Computed values

Calculations on CaLi2SiO4 in I-42m with r2SCAN+rVV10 yield an ω_max(Γ) without LO-TO splitting of 892 cm⁻¹, a strongest IR peak wavenumber of 892 cm⁻¹, a relative contribution of the strongest band to the total infrared intensity of 31 %, an integrated molar absorption coefficient of the strongest IR line of 1501 km/mol per formula unit and a volume-normalized sum of all IR mode intensities of 59.42 km/mol per Å³.